r2SCAN+rVV10 predicts that Nb2PtSe2S4 (C2/m) has a single-layer thickness (outermost atoms, center to center) of 3.64 angstrom, a stacking period per layer in the parent crystal of 5.96 angstrom and a shortest interlayer contact of 3.41 angstrom.
r2SCAN+U predicts that Ac2FeIrO8 (P-1) has a VB1–VB2 splitting in the spin channel of the VBM of 0.01 eV.
r2SCAN+U+rVV10 predicts that CoSnF4 (P-1) has a largest atomic magnetic moment of 2.62 μ_B, a μ_0M of 0.00 T and an energy of the lowest non-ferromagnetic order relative to the ferromagnetic state of -5.4 meV per magnetic atom.
r²SCAN predicts that Na2Cu2ThTe4 (C2/m) has a volume of 28.5 Å^3/atom.
r2SCAN+rVV10 predicts that a Co (0001)/LaPO4 (001) stack has an interfacial distance of 1.69 angstrom.
r²SCAN predicts that SrAm3V4O16 (P-4m2) has a mean Bader charge on strontium atoms of 1.65 e, a mean Bader charge on americium atoms of 2.35 e, a mean Bader charge on vanadium atoms of 2.26 e and a mean Bader charge on oxygen atoms of -1.11 e.
r2SCAN+rVV10 with dielectric-dependent hybrid r2SCAN band edges gives the tetragonal CuGaSe2 (110)/tetragonal MgSiAs2 (110) heterojunction (remark: this method missed its lab check) a valence band lineup (CuGaSe2 measured from MgSiAs2) of 0.31 eV and a conduction band lineup (CuGaSe2 measured from MgSiAs2) of -0.35 eV.
r²SCAN gives a chemically disordered alloy of Mg0.75Cu0.25WO4 (P2/c) an average magnesium–oxygen nearest-neighbour (NN) separation of 2.10 angstrom and an average copper–oxygen nearest-neighbour (NN) separation of 2.08 angstrom.
r2SCAN+rVV10 predicts that a film of hexagonal Cd (0001) on hexagonal NbN (10-11) has a work of separation of 2.26 J m-2, a shortest nearest-neighbor distance across the interface of 2.72 angstrom and a contact potential difference Φ(Cd) − Φ(NbN) of 0.305 eV.
r²SCAN gives CdAl4P4Se (R3m) (T/K = 300) a frequency at 50% cumulative lattice thermal conductivity of 112 cm^-1 and a frequency at 90% cumulative lattice thermal conductivity of 240 cm^-1.
r2SCAN+rVV10 gives C22H28MgN2O10 (P-1) an effective mass of electrons of 9.90 m_e.
r²SCAN gives a self-trapped hole (STH) in β-Cs2I4O11 a polaron binding energy of 0.73 eV, a level position above the VBM of 2.21 eV and an energy cost of the lattice distortion of 1.48 eV.
HSE predicts that Sm2MnRhO6 (P2_1/c) has a volume of 11.6 Å^3/atom.
r²SCAN gives BaMg6Tl2 (P4/mmm) a Ba 5d projected DOS at the Fermi level (states/eV per Ba atom) of 0.52, a Tl 6s projected DOS at the Fermi level (states/eV per Tl atom) of 0.052 and a Tl 6p projected DOS at the Fermi level (states/eV per Tl atom) of 0.67.
r²SCAN gives GeTe2F12 (Pnnm) an energy above the convex hull of 0.0 meV per atom, a cohesive energy (E_coh) of 3.64 eV per atom, a density of 3.77 g cm⁻³ and a heat of formation with spin-orbit effects included of -2.362 eV per atom.
r²SCAN predicts that In2Ga2B4AsP7 (P1) (P1-ordered, unlike-pair fraction 32%) (remark: doubtful: a label or description may not fit the structure that was computed) has an E_form of -0.20 eV per atom.